{"compound": "C11H12O6", "space_group": "#2", "method": "r²SCAN+rVV10", "hull distance [meV atom⁻¹]": 210, "cohesive energy [eV/atom]": 4.93, "ρ [g/cm3]": 1.58}
{"compound": "CmH2Br", "space_group": "#166", "method": "r²SCAN+rVV10", "hull distance [meV atom⁻¹]": 0.0, "cohesive energy [eV/atom]": 3.74, "ρ [g/cm3]": 8.27, "total magnetic moment [μB per formula unit]": 0.00, "formation enthalpy with spin-orbit coupling [eV/atom]": -1.152}
{"compound": "ZnHgTe2", "space_group": "#122", "method": "r²SCAN+rVV10", "hull distance [meV atom⁻¹]": 3, "cohesive energy [eV/atom]": 2.20, "ρ [g/cm3]": 6.94, "formation enthalpy with spin-orbit coupling [eV/atom]": -0.349}
{"compound": "PdTl3F6", "space_group": "#87", "method": "r2SCAN", "hull distance [meV atom⁻¹]": 57, "cohesive energy [eV/atom]": 3.34, "ρ [g/cm3]": 7.52, "formation enthalpy with spin-orbit coupling [eV/atom]": -1.719}
{"compound": "PuULi2F8", "space_group": "#82", "method": "r²SCAN+U", "hull distance [meV atom⁻¹]": 47, "ρ [g/cm3]": 6.67}
{"compound": "GdLi3I2Br4", "space_group": "#5", "method": "r²SCAN+rVV10", "hull distance [meV atom⁻¹]": 23, "cohesive energy [eV/atom]": 3.52, "ρ [g/cm3]": 4.42, "formation enthalpy with spin-orbit coupling [eV/atom]": -1.718}
{"compound": "Cs4Rb2BiAs", "space_group": "P-6m2", "method": "r²SCAN+rVV10", "hull distance [meV atom⁻¹]": 20, "cohesive energy [eV/atom]": 1.77, "ρ [g/cm3]": 4.14, "formation enthalpy with spin-orbit coupling [eV/atom]": -0.475}
{"compound": "AcZnGeH", "space_group": "P3m1", "method": "r2SCAN", "hull distance [meV atom⁻¹]": 0.0, "cohesive energy [eV/atom]": 3.54, "ρ [g/cm3]": 7.97, "formation enthalpy with spin-orbit coupling [eV/atom]": -0.737}
{"compound": "C6H12N2O5S", "space_group": "P-1", "method": "r²SCAN+rVV10", "hull distance [meV atom⁻¹]": 134, "cohesive energy [eV/atom]": 4.44, "ρ [g/cm3]": 1.74}
{"compound": "K3NaB2O6", "space_group": "#164", "method": "r2SCAN", "hull distance [meV atom⁻¹]": 69, "cohesive energy [eV/atom]": 4.77, "ρ [g/cm3]": 2.27}
{"compound": "Ga2SrP2", "space_group": "#194", "method": "r2SCAN", "hull distance [meV atom⁻¹]": 12, "cohesive energy [eV/atom]": 3.64, "ρ [g/cm3]": 4.29}
{"compound": "K5NaO3", "space_group": "C2/m", "method": "r2SCAN", "hull distance [meV atom⁻¹]": 88, "cohesive energy [eV/atom]": 2.65, "ρ [g/cm3]": 2.09}
{"compound": "Cs2PuTa3O12", "space_group": "R-3m", "method": "r2SCAN", "hull distance [meV atom⁻¹]": 16, "cohesive energy [eV/atom]": 6.29, "ρ [g/cm3]": 6.99, "formation enthalpy with spin-orbit coupling [eV/atom]": -2.854}
{"compound": "Cu6TaNbTe8", "space_group": "P-4m2", "method": "r²SCAN+rVV10", "hull distance [meV atom⁻¹]": 0.0, "cohesive energy [eV/atom]": 4.06, "ρ [g/cm3]": 6.77, "formation enthalpy with spin-orbit coupling [eV/atom]": -0.306}
{"compound": "HfNaCl14", "space_group": "#1", "method": "r²SCAN+rVV10", "hull distance [meV atom⁻¹]": 88, "cohesive energy [eV/atom]": 2.62, "ρ [g/cm3]": 2.52, "formation enthalpy with spin-orbit coupling [eV/atom]": -0.985}
{"compound": "AgZr(BO3)2", "space_group": "C2/c", "method": "r2SCAN", "hull distance [meV atom⁻¹]": 94, "cohesive energy [eV/atom]": 6.16, "ρ [g/cm3]": 4.75}
{"compound": "U3KO9", "space_group": "#65", "method": "r²SCAN+U", "hull distance [meV atom⁻¹]": 32, "ρ [g/cm3]": 6.34}
{"compound": "C24H20N2O10Pb2", "space_group": "P-1", "method": "r²SCAN+rVV10", "hull distance [meV atom⁻¹]": 161, "cohesive energy [eV/atom]": 5.17, "ρ [g/cm3]": 2.63, "formation enthalpy with spin-orbit coupling [eV/atom]": -0.403}
{"compound": "In3Tl2RbCl6", "space_group": "#12", "method": "r²SCAN+rVV10", "hull distance [meV atom⁻¹]": 94, "cohesive energy [eV/atom]": 3.01, "ρ [g/cm3]": 4.49, "formation enthalpy with spin-orbit coupling [eV/atom]": -1.193}
{"compound": "OsRb2BrCl6", "space_group": "#2", "method": "r²SCAN+rVV10", "hull distance [meV atom⁻¹]": 81, "cohesive energy [eV/atom]": 3.24, "ρ [g/cm3]": 3.66, "formation enthalpy with spin-orbit coupling [eV/atom]": -1.285}
{"compound": "Ti2HfCaO7", "space_group": "#2", "method": "r2SCAN", "hull distance [meV atom⁻¹]": 0.0, "cohesive energy [eV/atom]": 6.95, "ρ [g/cm3]": 5.62, "formation enthalpy with spin-orbit coupling [eV/atom]": -3.518}
{"compound": "GaTlF4", "space_group": "#15", "method": "r2SCAN", "hull distance [meV atom⁻¹]": 0.0, "cohesive energy [eV/atom]": 4.04, "ρ [g/cm3]": 6.70, "formation enthalpy with spin-orbit coupling [eV/atom]": -2.603}
{"compound": "Li2PdRh2O6", "space_group": "C2/m", "method": "r2SCAN", "hull distance [meV atom⁻¹]": 69, "cohesive energy [eV/atom]": 4.37, "ρ [g/cm3]": 6.16}
{"compound": "AcTeCl", "space_group": "#62", "method": "r²SCAN+rVV10", "hull distance [meV atom⁻¹]": 0.0, "cohesive energy [eV/atom]": 5.00, "ρ [g/cm3]": 7.03, "formation enthalpy with spin-orbit coupling [eV/atom]": -2.440}
{"compound": "PtPd9Ni2", "space_group": "#123", "method": "r2SCAN", "hull distance [meV atom⁻¹]": 34, "cohesive energy [eV/atom]": 4.32, "ρ [g/cm3]": 12.18}
{"compound": "Ba2InTiSe5", "space_group": "Cmc21", "method": "r²SCAN+rVV10", "hull distance [meV atom⁻¹]": 31, "cohesive energy [eV/atom]": 4.48, "ρ [g/cm3]": 5.45}
{"compound": "KPbAcCl6", "space_group": "P42nm", "method": "r²SCAN+rVV10", "hull distance [meV atom⁻¹]": 128, "cohesive energy [eV/atom]": 3.96, "ρ [g/cm3]": 3.61, "formation enthalpy with spin-orbit coupling [eV/atom]": -2.171}
{"compound": "Sr12Zn6In", "space_group": "Im-3", "method": "r2SCAN", "hull distance [meV atom⁻¹]": 25, "cohesive energy [eV/atom]": 1.90, "ρ [g/cm3]": 3.67}
{"compound": "N2H8NbCl6", "space_group": "#225", "method": "r²SCAN+rVV10", "hull distance [meV atom⁻¹]": 0.0, "cohesive energy [eV/atom]": 3.52, "ρ [g/cm3]": 2.37}
{"compound": "CuCaAs2O7", "space_group": "#14", "method": "r²SCAN+U", "hull distance [meV atom⁻¹]": 8, "ρ [g/cm3]": 4.30}
{"compound": "Ra2La4CuPtO10", "space_group": "Cmmm", "method": "r2SCAN", "hull distance [meV atom⁻¹]": 0.0, "cohesive energy [eV/atom]": 6.01, "ρ [g/cm3]": 8.33, "formation enthalpy with spin-orbit coupling [eV/atom]": -2.860}
{"compound": "CoGd7I12", "space_group": "#1", "method": "r²SCAN+rVV10", "hull distance [meV atom⁻¹]": 9, "cohesive energy [eV/atom]": 4.01, "ρ [g/cm3]": 6.09, "formation enthalpy with spin-orbit coupling [eV/atom]": -1.376}